Calculated properties

Within r2SCAN, Co1 Mn8 (space group I4/mmm, no. 139) is found to have a volume of the unit cell (18 atoms) of 254.0 Å³ and a volume per atom of 14.11 Å³.

YGaSe2 (space group R-3m) was studied in PET-OMat-S (machine-learned potential), where its cell volume (hexagonal axes, Z = 3) equals 322.6 Å³.

RbBeNbO4 (space group P21) was studied in r2SCAN, where its cell volume (28 atoms) equals 429.2 Å³.

Within SevenNet-l3i5 (machine-learned potential), Al1 Ga1 N1 Sb1 (space group P3m1, no. 156) is found to have a volume of the conventional unit cell of 75.11 Å³ and a number of atoms in the cell of 4.

Hf1 O8 Ti1 Zr2 (space group P-42m, no. 111) was studied in PBE+U, where its volume of the conventional unit cell (12 atoms) equals 132.9 Å³.

Within r²SCAN+D3(BJ)-ATM, C1 N6 O1 (space group Pnma, no. 62) is found to have a unit-cell volume (32 atoms) of 424.9 Å³.

As1 Li1 Na2 Se4 (space group I-4, no. 82) was studied in HSE06, where its cell volume (16 atoms) equals 414.9 Å³.

Al1 Ga1 In1 Sc1 Se6 (space group R3, no. 146) was studied in WC, where its volume of the unit cell (hexagonal axes, 30 atoms) equals 690.8 Å³.

Within PBEsol, Pd2 Si2 Ti1 Zr1 (space group I-4, no. 82) is found to have a volume of the unit cell of 427.3 Å³ and a number of formula units Z of 4.

Rh5 Ti6 W1 (space group Cmmm, no. 65) was studied in r2SCAN, where its cell volume equals 356.4 Å³, its number of atoms in the cell equals 24 and its volume per atom equals 14.85 Å³.

F16 Ge1 Si1 Sr4 (space group C2/m, no. 12) was studied in PBEsol, where its unit-cell volume equals 633.2 Å³ and its number of formula units Z equals 2.

As8 Cd4 Ge1 Sn3 (space group C2, no. 5) was studied in PET-MAD-S 1.6 (machine-learned potential), where its unit-cell volume (32 atoms) equals 882.7 Å³.